Calculated properties

film of CaO (100) (Fm-3m) on Mg2Sn (111) (Fm-3m); r2SCAN+rVV10 with HSE06 band edges; VBO (CaO − Mg2Sn) -3.83 eV; CBO (CaO − Mg2Sn) 1.44 eV